TlAgScMg (space group F-43m) by DFT (r2SCAN) -> unit cell volume (Z = 4) 329.2 Å³, volume per atom 20.57 Å³
Si2CO6 (space group C2) by DFT (LDA) -> unit cell volume (Z = 2) 177.4 Å³
LiNaTe (space group P4_2/mmc) by hybrid DFT (HSE06) -> unit cell volume (6 atoms) 168.2 Å³
Th4B (space group Pm-3m) by r²SCAN+rVV10 -> unit cell volume 144.2 Å³, number of formula units Z 1
PtCu14Zn (space group Amm2) by DFT (r2SCAN) -> unit cell volume 379.5 Å³, number of atoms in the cell 32
AuPdNb (space group I4mm) by DFT (r2SCAN) -> unit cell volume 99.18 Å³, number of formula units Z 2
TaNbGe (space group Fmmm) by r²SCAN+SOC -> unit cell volume (24 atoms) 405.1 Å³
Cd3Mg2S2Te3 (space group Imm2) by hybrid DFT (HSE06) -> unit cell volume 603.8 Å³, number of atoms in the cell 20, volume per atom 30.19 Å³
GaAlP2 (space group Pmc21) by r²SCANh -> unit cell volume 162.9 Å³, number of formula units Z 2
Ba2AlTaO6 (barium aluminum tantalate) (space group Fm-3m) by HSEsol -> unit cell volume (40 atoms) 492.5 Å³
HgS (space group R3m) by Stillinger-Weber (force field) -> unit cell volume (hexagonal axes, Z = 9) 452.3 Å³, volume per atom 25.13 Å³
ScPtGa2 (space group Cmcm) by DFT (r2SCAN) -> unit cell volume (Z = 4) 269.8 Å³
VSnHf2O8 (space group Cmm2) by DFT (PBEsol) -> unit cell volume (Z = 2) 281.0 Å³
NaN2O8 (space group P-1) by r²SCAN+rVV10 -> unit cell volume (Z = 1) 135.8 Å³
AgLaSe2 (space group R-3m) by DFT (r2SCAN) -> unit cell volume (hexagonal axes, 12 atoms) 313.1 Å³
Al5As3Sb2 (space group Imm2) by DFT (PBEsol) -> unit cell volume 506.3 Å³, number of formula units Z 2
ZnCdBa2Te4 (space group I-42m) by r²SCAN+rVV10 -> unit cell volume (16 atoms) 517.0 Å³
ZnPb3SSe3 (space group Amm2) by DFT (r2SCAN) -> unit cell volume 447.6 Å³, number of formula units Z 2
AgSiP (space group R3m) by DFT (r2SCAN) -> unit cell volume (hexagonal axes) 185.4 Å³, number of atoms in the cell 9, volume per atom 20.60 Å³
Ga4Zn5Au (space group R-3m) by DFT (r2SCAN) -> unit cell volume (hexagonal axes) 483.0 Å³, number of formula units Z 3
PtK2Te2 (space group Immm) by hybrid DFT (HSE06) -> unit cell volume (10 atoms) 329.2 Å³
Sc8As2SeS5 (space group Immm) by DFT (PBEsol) -> unit cell volume (32 atoms) 581.3 Å³, volume per atom 18.17 Å³
bcc molybdenum by DFT (PBEsol) -> unit cell volume (2 atoms) 30.61 Å³
Cu2O(SO4) (copper oxysulfate) (space group C2/m) by PBE0 -> unit cell volume 389.8 Å³, number of atoms in the cell 32, volume per atom 12.18 Å³
SnAgMg (space group R-3m) by DFT (r2SCAN) -> unit cell volume (hexagonal axes) 419.0 Å³, number of formula units Z 6, volume per atom 23.28 Å³
Zn2C (space group P-3m1) by DFT (PBEsol) -> unit cell volume (Z = 1) 36.96 Å³
Bi2Ba2O7 (space group C2/m) by hybrid DFT (HSE06) -> unit cell volume (22 atoms) 474.8 Å³
Al4IrNiCo2 (space group Pmm2) by HISS (remark: doubtful) -> unit cell volume (8 atoms) 97.94 Å³
PdAgTi4Zr6 (space group I4/mmm) by DFT (r2SCAN) -> unit cell volume (Z = 2) 478.4 Å³
ScYCS (space group P-3m1) by AM05 -> unit cell volume (8 atoms) 134.0 Å³, volume per atom 16.74 Å³
NbN (space group I41md) by DFT (PBE) -> unit cell volume (Z = 4) 87.49 Å³
NaLiAl2O4 (space group C2221) by SevenNet-0 (machine-learned potential) -> unit cell volume (32 atoms) 382.1 Å³